{"formula": "F-43m zinc selenide (100)/P4/nmm bismuth oxybromide (001)", "xc": "r2SCAN+rVV10 with HSE06 band edges", "valence band offset (film relative to the substrate) [eV]": 2.52, "conduction band offset (film relative to the substrate) [eV]": 2.06}
{"formula": "MgPdP (magnesium palladium phosphide)", "sg": "P21/m, #11", "xc": "r²SCAN", "ΔH_f [eV/atom]": -0.66}